DFT results

Q: What does r²SCAN give for Rb3CmO4 (P2/c)?
A: The n(Rb 4p) per atom summed over filled states is 5.9, the occupied Rb 4p band centre relative to the VBM is -10.72 eV, the per-atom curium 6d orbital population (occupied states) is 1.5, the centre of the filled Cm 6d band with respect to the valence band maximum is -2.84 eV, the per-atom curium 5f orbital population (occupied states) is 6.8 and the centre of the filled Cm 5f band with respect to the valence band maximum is -2.16 eV.

Task: estimate the r²SCAN result for ScRhCuIn (F$\bar{4}$3m, #216).
Answer: n(In 5s) per atom summed over filled states 1.2, DOS-weighted average of E − E$_F$ over occupied In 5s states -6.50 eV, n(In 5p) per atom summed over filled states 2.6 and DOS-weighted average of E − E$_F$ over occupied In 5p states -3.07 eV

Task: estimate the r2SCAN+rVV10 result for LaGaSb$_2$ (C222$_1$, #20).
Answer: n(La 5d) per atom summed over filled states 2.2, DOS-weighted average of E − E$_F$ over occupied La 5d states -2.28 eV, n(La 4f) per atom summed over filled states 0.2, DOS-weighted average of E − E$_F$ over occupied La 4f states -1.32 eV, n(Ga 4s) per atom summed over filled states 1.2 and DOS-weighted average of E − E$_F$ over occupied Ga 4s states -5.91 eV

Task: estimate the r²SCAN result for Cr$_4$PuSe$_8$ (R$\bar{3}$m, #166).
Answer: n(Cr 3d) per atom summed over filled states 4.7, DOS-weighted average of E − E$_F$ over occupied Cr 3d states -2.15 eV, n(Pu 6d) per atom summed over filled states 2.2, n(Pu 5f) per atom summed over filled states 5.3, DOS-weighted average of E − E$_F$ over occupied Pu 5f states -1.38 eV and n(Se 4p) per atom summed over filled states 4.5

Task: estimate the r²SCAN result for Sc$_4$Mg$_5$Co$_2$ (P2/m, #10).
Answer: n(Sc 3d) per atom summed over filled states 2.1, DOS-weighted average of E − E$_F$ over occupied Sc 3d states -1.44 eV, n(Co 3d) per atom summed over filled states 8.0 and DOS-weighted average of E − E$_F$ over occupied Co 3d states -1.91 eV

Task: estimate the r2SCAN+U result for Co$_2$InSnO$_6$ (R3, #146).
Answer: n(Co 3d) per atom summed over filled states 7.1, occupied Co 3d band centre relative to the VBM -2.36 eV, n(In 5s) per atom summed over filled states 0.5, occupied In 5s band centre relative to the VBM -5.30 eV, n(In 5p) per atom summed over filled states 0.7 and occupied In 5p band centre relative to the VBM -3.91 eV

Q: What does r²SCAN give for Ta2AlC MAX phase (P63/mmc)?
A: The n(Ta 5d) per atom summed over filled states is 4.0, the DOS-weighted average of E − E$_F$ over occupied Ta 5d states is -3.61 eV, the n(Al 3p) per atom summed over filled states is 2.2, the DOS-weighted average of E − E$_F$ over occupied Al 3p states is -3.56 eV, the n(C 2p) per atom summed over filled states is 3.2 and the DOS-weighted average of E − E$_F$ over occupied C 2p states is -5.31 eV.

Task: estimate the r2SCAN+rVV10 result for C$_{36}$H$_{30}$Cl$_4$O$_2$P$_2$Ti (P$\bar{1}$, #2).
Answer: n(P 3p) per atom summed over filled states 1.8, occupied P 3p band centre relative to the VBM -5.57 eV, n(O 2p) per atom summed over filled states 4.9, occupied O 2p band centre relative to the VBM -3.77 eV, n(Cl 3p) per atom summed over filled states 5.5 and occupied Cl 3p band centre relative to the VBM -1.17 eV

Task: estimate the r²SCAN result for FrNaH2 (P4/nmm).
Answer: n(H 1s) per atom summed over filled states 1.6 and occupied H 1s band centre relative to the VBM -0.89 eV

Task: estimate the r²SCAN result for LaPdAs (P-6m2).
Answer: n(As 4s) per atom summed over filled states 1.5, DOS-weighted average of E − E$_F$ over occupied As 4s states -11.29 eV, n(As 4p) per atom summed over filled states 3.8 and DOS-weighted average of E − E$_F$ over occupied As 4p states -3.19 eV

Task: estimate the r2SCAN+U result for Fe5Nb(PO4)6 (P1).
Answer: n(O 2p) per atom summed over filled states 5.1 and occupied O 2p band centre relative to the VBM -4.20 eV

Task: estimate the r2SCAN+U+rVV10 result for Rb2VCl5F (I4mm).
Answer: n(Rb 4p) per atom summed over filled states 6.0, occupied Rb 4p band centre relative to the VBM -8.68 eV, n(V 3d) per atom summed over filled states 3.1, occupied V 3d band centre relative to the VBM -2.66 eV, n(Cl 3p) per atom summed over filled states 5.5 and occupied Cl 3p band centre relative to the VBM -1.65 eV

Q: What does r²SCAN give for Nb4VW3 (Pmmm)?
A: The n(Nb 4d) per atom summed over filled states is 4.3, the DOS-weighted average of E − E$_F$ over occupied Nb 4d states is -2.10 eV, the n(V 3d) per atom summed over filled states is 3.8, the DOS-weighted average of E − E$_F$ over occupied V 3d states is -1.47 eV, the n(W 5d) per atom summed over filled states is 5.0 and the DOS-weighted average of E − E$_F$ over occupied W 5d states is -2.02 eV.

Task: estimate the r²SCAN result for Hf$_2$ZrGe (Cmcm, #63).
Answer: n(Ge 4p) per atom summed over filled states 3.1 and DOS-weighted average of E − E$_F$ over occupied Ge 4p states -2.85 eV

Task: estimate the r²SCAN result for HfTi$_2$Ga$_4$ (I4/mmm, #139).
Answer: n(Ga 4p) per atom summed over filled states 2.3 and DOS-weighted average of E − E$_F$ over occupied Ga 4p states -3.33 eV

Task: estimate the r2SCAN+rVV10 result for Rb$_3$Np$_2$S$_7$ (Cmmm, #65).
Answer: n(Rb 4p) per atom summed over filled states 6.0, DOS-weighted average of E − E$_F$ over occupied Rb 4p states -10.53 eV, n(Np 6d) per atom summed over filled states 2.8, n(Np 5f) per atom summed over filled states 3.9, DOS-weighted average of E − E$_F$ over occupied Np 5f states -1.55 eV and n(S 3p) per atom summed over filled states 4.5

Task: estimate the r²SCAN result for Rb$_2$Li$_2$RhO$_4$ (C2/m, #12).
Answer: n(Rb 4p) per atom summed over filled states 5.9, occupied Rb 4p band centre relative to the VBM -11.23 eV, n(Rh 4d) per atom summed over filled states 7.1, occupied Rh 4d band centre relative to the VBM -3.21 eV, n(O 2p) per atom summed over filled states 5.1 and occupied O 2p band centre relative to the VBM -2.82 eV

Q: What does r²SCAN give for Co$_3$Pt$_2$Ga$_8$ (Cmmm, #65)?
A: The n(Ga 4p) per atom summed over filled states is 2.1 and the DOS-weighted average of E − E$_F$ over occupied Ga 4p states is -4.16 eV.

Q: What does r2SCAN+rVV10 give for C4H7N3O2S (P2/c)?
A: The n(N 2p) per atom summed over filled states is 3.9, the occupied N 2p band centre relative to the VBM is -7.05 eV, the n(S 3p) per atom summed over filled states is 4.4 and the occupied S 3p band centre relative to the VBM is -1.44 eV.

Task: estimate the r²SCAN result for Ca2Zn5Al3 (P-4m2).
Answer: n(Zn 3d) per atom summed over filled states 10, DOS-weighted average of E − E$_F$ over occupied Zn 3d states -7.46 eV, n(Al 3p) per atom summed over filled states 2.9 and DOS-weighted average of E − E$_F$ over occupied Al 3p states -2.86 eV

Q: What does r2SCAN+U give for Fe$_5$Sn(PO$_4$)$_6$ (R3, #146)?
A: The n(Fe 3d) per atom summed over filled states is 5.7, the occupied Fe 3d band centre relative to the VBM is -6.17 eV, the n(Sn 5s) per atom summed over filled states is 0.6, the occupied Sn 5s band centre relative to the VBM is -9.63 eV, the n(Sn 5p) per atom summed over filled states is 0.9 and the occupied Sn 5p band centre relative to the VBM is -7.08 eV.

Task: estimate the r²SCAN result for LaTa4Ge2 (Cmmm).
Answer: n(Ge 4s) per atom summed over filled states 1.3, DOS-weighted average of E − E$_F$ over occupied Ge 4s states -9.01 eV, n(Ge 4p) per atom summed over filled states 3.0 and DOS-weighted average of E − E$_F$ over occupied Ge 4p states -2.94 eV

Q: What does r2SCAN+rVV10 give for C$_6$H$_5$ClN$_2$O (P2$_1$/c, #14)?
A: The n(N 2p) per atom summed over filled states is 3.9, the occupied N 2p band centre relative to the VBM is -4.32 eV, the n(Cl 3p) per atom summed over filled states is 5.0 and the occupied Cl 3p band centre relative to the VBM is -2.70 eV.

Task: estimate the r2SCAN+rVV10 result for RhBrCl$_2$ (C2/m, #12).
Answer: n(Rh 4d) per atom summed over filled states 7.7, occupied Rh 4d band centre relative to the VBM -2.41 eV, n(Br 4p) per atom summed over filled states 5.1, occupied Br 4p band centre relative to the VBM -2.83 eV, n(Cl 3p) per atom summed over filled states 5.3 and occupied Cl 3p band centre relative to the VBM -3.40 eV

Q: What does r²SCAN give for C15 NaPt2 (Fd-3m)?
A: The n(Pt 5d) per atom summed over filled states is 9.0 and the DOS-weighted average of E − E$_F$ over occupied Pt 5d states is -2.83 eV.

Task: estimate the r2SCAN+rVV10 result for Sn3Te (P4/mmm).
Answer: n(Te 5p) per atom summed over filled states 4.2 and DOS-weighted average of E − E$_F$ over occupied Te 5p states -3.44 eV

Q: What does r²SCAN give for Ag$_2$Zn$_3$Al$_2$ (C2/m, #12)?
A: The n(Ag 4d) per atom summed over filled states is 9.8, the DOS-weighted average of E − E$_F$ over occupied Ag 4d states is -5.90 eV, the n(Zn 3d) per atom summed over filled states is 10, the DOS-weighted average of E − E$_F$ over occupied Zn 3d states is -7.90 eV, the n(Al 3p) per atom summed over filled states is 2.6 and the DOS-weighted average of E − E$_F$ over occupied Al 3p states is -4.26 eV.

Q: What does r²SCAN give for NiCu (Pmmn, #59)?
A: The n(Ni 3d) per atom summed over filled states is 8.9, the DOS-weighted average of E − E$_F$ over occupied Ni 3d states is -1.93 eV, the n(Cu 3d) per atom summed over filled states is 9.8 and the DOS-weighted average of E − E$_F$ over occupied Cu 3d states is -3.02 eV.

Task: estimate the r2SCAN+rVV10 result for C$_{13}$H$_{13}$N$_3$OS (P2$_1$, #4).
Answer: n(N 2p) per atom summed over filled states 3.3, occupied N 2p band centre relative to the VBM -5.80 eV, n(S 3p) per atom summed over filled states 4.4 and occupied S 3p band centre relative to the VBM -1.39 eV

Task: estimate the r²SCAN result for La2PdGe2 (C2/m).
Answer: n(La 5d) per atom summed over filled states 2.0, DOS-weighted average of E − E$_F$ over occupied La 5d states -2.36 eV, n(La 4f) per atom summed over filled states 0.2, DOS-weighted average of E − E$_F$ over occupied La 4f states -1.73 eV, n(Pd 4d) per atom summed over filled states 9.2 and DOS-weighted average of E − E$_F$ over occupied Pd 4d states -3.46 eV

Q: What does r²SCAN give for SrZnC (C2/m, #12)?
A: The n(Zn 3d) per atom summed over filled states is 10, the DOS-weighted average of E − E$_F$ over occupied Zn 3d states is -7.37 eV, the n(C 2p) per atom summed over filled states is 3.3 and the DOS-weighted average of E − E$_F$ over occupied C 2p states is -4.29 eV.

Task: estimate the r2SCAN+rVV10 result for RbAgCl$_2$ (Cmcm, #63).
Answer: n(Rb 4p) per atom summed over filled states 6.0, occupied Rb 4p band centre relative to the VBM -9.81 eV, n(Ag 4d) per atom summed over filled states 9.9, occupied Ag 4d band centre relative to the VBM -2.09 eV, n(Cl 3p) per atom summed over filled states 5.7 and occupied Cl 3p band centre relative to the VBM -2.58 eV